{"compound": "Rh4GaSi3", "space_group": "R3, rhombohedral", "method": "r²SCAN", "elastic constant (C11) [GPa]": 309, "elastic constant (C12) [GPa]": 153, "elastic constant (C13) [GPa]": 131, "elastic constant (C33) [GPa]": 283, "elastic constant (C44) [GPa]": 76.9, "elastic constant (C14) [GPa]": -14.1}
{"compound": "ZrZnIn", "space_group": "Cmmm, orthorhombic", "method": "r²SCAN", "elastic constant (C11) [GPa]": 169, "elastic constant (C12) [GPa]": 60.6, "elastic constant (C13) [GPa]": 78.5, "elastic constant (C22) [GPa]": 163, "elastic constant (C23) [GPa]": 63.7, "elastic constant (C33) [GPa]": 156}
{"compound": "Sr8In2Sn", "space_group": "C2/m, monoclinic", "method": "r²SCAN", "elastic constant (C46) [GPa]": 0.2}
{"compound": "FeCoIrAl", "space_group": "F-43m, cubic", "method": "r²SCAN", "elastic constant (C11) [GPa]": 297, "elastic constant (C12) [GPa]": 181, "elastic constant (C44) [GPa]": 145}
{"compound": "Ag2Mg2TeO6", "space_group": "C2/m, monoclinic", "method": "r²SCAN", "elastic constant (C46) [GPa]": -0.4}
{"compound": "Ti5VC3", "space_group": "C2/m, monoclinic", "method": "r²SCAN", "elastic constant (C44) [GPa]": 99.6, "elastic constant (C55) [GPa]": 147, "elastic constant (C66) [GPa]": 98.4, "elastic constant (C15) [GPa]": -4.0, "elastic constant (C25) [GPa]": 14.5, "elastic constant (C35) [GPa]": 2.5}
{"compound": "La2CoSnO6", "space_group": "C2/m", "method": "r²SCAN+U", "elastic constant (C46) [GPa]": -7.0}
{"compound": "CaSc2HfS6", "space_group": "R3, rhombohedral", "method": "r²SCAN", "elastic constant (C15) [GPa]": 4.1}
{"compound": "BaNdInO4", "space_group": "P2_1/c, monoclinic", "method": "r²SCAN", "elastic constant (C46) [GPa]": 0.3}
{"compound": "Zr3RhIrIn3", "space_group": "P-6, hexagonal", "method": "r²SCAN", "elastic constant (C11) [GPa]": 215, "elastic constant (C12) [GPa]": 98.8, "elastic constant (C13) [GPa]": 95.4, "elastic constant (C33) [GPa]": 173, "elastic constant (C44) [GPa]": 72.8}
{"compound": "Y6C3Te", "space_group": "P2_1/m, monoclinic", "method": "r²SCAN", "elastic constant (C11) [GPa]": 134, "elastic constant (C12) [GPa]": 44.5, "elastic constant (C13) [GPa]": 44.0, "elastic constant (C22) [GPa]": 170, "elastic constant (C23) [GPa]": 42.6, "elastic constant (C33) [GPa]": 121}
{"compound": "SrMg4Ir2", "space_group": "P42/mnm", "method": "r²SCAN", "elastic constant (C11) [GPa]": 88.9, "elastic constant (C12) [GPa]": 55.8, "elastic constant (C13) [GPa]": 55.3, "elastic constant (C33) [GPa]": 118, "elastic constant (C44) [GPa]": 42.4, "elastic constant (C66) [GPa]": 29.4}
{"compound": "CdGa4Sb4Se", "space_group": "R3m, rhombohedral", "method": "r²SCAN+rVV10", "elastic constant (C11) [GPa]": 101, "elastic constant (C12) [GPa]": 33.8, "elastic constant (C13) [GPa]": 28.7, "elastic constant (C33) [GPa]": 111, "elastic constant (C44) [GPa]": 25.4, "elastic constant (C14) [GPa]": -8.4}
{"compound": "Ca3Cu4Ga2", "space_group": "C2/m, monoclinic", "method": "r²SCAN", "elastic constant (C11) [GPa]": 88.8, "elastic constant (C12) [GPa]": 25.7, "elastic constant (C13) [GPa]": 37.0, "elastic constant (C22) [GPa]": 143, "elastic constant (C23) [GPa]": 47.5, "elastic constant (C33) [GPa]": 109}
{"compound": "La2Rh3Sn5", "space_group": "Ibam, orthorhombic", "method": "r²SCAN", "elastic constant (C44) [GPa]": 55.4, "elastic constant (C55) [GPa]": 32.0, "elastic constant (C66) [GPa]": 42.6}
{"compound": "C16H18O3", "space_group": "P21", "method": "r²SCAN+rVV10", "elastic constant (C44) [GPa]": 9.0, "elastic constant (C55) [GPa]": 13.4, "elastic constant (C66) [GPa]": 11.4, "elastic constant (C15) [GPa]": 6.1, "elastic constant (C25) [GPa]": -1.9, "elastic constant (C35) [GPa]": 5.7}